First-principles data

In2AlAs2Sb (space group Imm2)
functional: PET-OMat-S (machine-learned potential)
unit-cell volume: 356.3 Å³
number of formula units Z: 2

RbInW2O8 (space group P-3m1)
functional: PET-OMat-S (machine-learned potential)
unit-cell volume (Z = 1): 244.2 Å³
volume per atom: 20.35 Å³

Sc13Mg3 (space group Amm2)
functional: r2SCAN
unit-cell volume: 785.6 Å³
number of formula units Z: 2

Pd3Au3Sb2 (space group R-3m)
functional: PBE
unit-cell volume (hexagonal axes, Z = 3): 446.8 Å³
volume per atom: 18.62 Å³

Mg6IrRh2 (space group P-3m1)
functional: PET-OMAD-S (machine-learned potential)
unit-cell volume (Z = 1): 148.1 Å³

HfAg2 (space group P6/mmm)
functional: PBEsol
unit-cell volume (3 atoms): 53.44 Å³

In3GaAl2As6 (space group C222)
functional: SevenNet-l3i5 (machine-learned potential)
unit-cell volume (24 atoms): 638.3 Å³
volume per atom: 26.60 Å³

TaCoAl2 (space group Fmmm)
functional: PET-OMat-S (machine-learned potential)
unit-cell volume: 237.1 Å³
number of formula units Z: 4

Ag2TaNbO6 (space group R3)
functional: PBE
unit-cell volume (hexagonal axes): 375.6 Å³
number of formula units Z: 3

Nb4Fe4Si7 (space group I4/mmm)
functional: r2SCAN
unit-cell volume: 792.6 Å³
number of atoms in the cell: 60
volume per atom: 13.21 Å³

CuInW2O8 (space group C2/c)
functional: HSEsol
unit-cell volume: 548.7 Å³
number of formula units Z: 4

HfTi2S3Se3 (space group P3m1)
functional: rVV10
unit-cell volume: 199.5 Å³
number of formula units Z: 1
volume per atom: 22.17 Å³

CaGaSb (space group Pnma)
functional: r2SCAN+rVV10
unit-cell volume: 331.9 Å³
number of atoms in the cell: 12

Cs6ScS4 (space group P63mc)
functional: r2SCAN+rVV10
unit-cell volume (22 atoms): 861.5 Å³

Tl5Se2Br (space group I4/mcm)
functional: r2SCAN+rVV10
unit-cell volume (32 atoms): 960.6 Å³

BaIn2P2 (space group R-3m)
functional: r2SCAN
unit-cell volume (hexagonal axes, Z = 3): 421.8 Å³

Ge2Sc2O5 (space group P-3m1)
functional: LDA
unit-cell volume (9 atoms): 112.3 Å³
volume per atom: 12.48 Å³

Mn3VTe8 (space group R-3m)
functional: r2SCAN+rVV10
unit-cell volume (hexagonal axes): 968.8 Å³
number of atoms in the cell: 36
volume per atom: 26.91 Å³

WTiS2Se2 (space group P3m1)
functional: HSE06+D3(BJ)
unit-cell volume (Z = 1): 111.0 Å³

PdNi2Tl (space group P4/mmm)
functional: HSE03
remark: doubtful
unit-cell volume: 61.76 Å³
number of atoms in the cell: 4

Co2AlGe2 (space group P-3m1)
functional: r2SCAN+rVV10
unit-cell volume: 65.60 Å³
number of formula units Z: 1

CdHg2SeTe2 (space group I-4m2)
functional: PET-OMAD-S (machine-learned potential)
unit-cell volume: 390.2 Å³
number of formula units Z: 2

Ni2Cd3Ge (space group Fd-3m)
functional: r2SCAN+rVV10
unit-cell volume (Z = 16): 1483 Å³

PbNi2Br6 (space group P-31m)
functional: optB88-vdW+U
unit-cell volume (Z = 1): 255.0 Å³

MnFeAl3 (space group Cmcm)
functional: PBEsol
unit-cell volume (20 atoms): 248.3 Å³

wurtzite-stannite CZTSe
functional: PET-OMat-S (machine-learned potential)
unit-cell volume (16 atoms): 382.1 Å³
volume per atom: 23.88 Å³

Hf3CO2 (space group I4/mmm)
functional: r2SCAN
unit-cell volume: 144.8 Å³
number of formula units Z: 2

Li5SbO5 (space group C2/m)
functional: r2SCAN
unit-cell volume: 212.5 Å³
number of formula units Z: 2
volume per atom: 9.660 Å³

ZrSiS (space group P4/nmm)
functional: PBEsol
unit-cell volume: 99.33 Å³
number of formula units Z: 2

MgHf2O5 (space group Cmcm)
functional: r2SCAN
unit-cell volume: 423.7 Å³
number of formula units Z: 4
volume per atom: 13.24 Å³

AuF2 (space group Cmce)
functional: HSE06+D3(BJ)
unit-cell volume (12 atoms): 193.9 Å³

SnSiO3 (space group Cmcm)
functional: PBEsol
unit-cell volume: 227.1 Å³
number of atoms in the cell: 20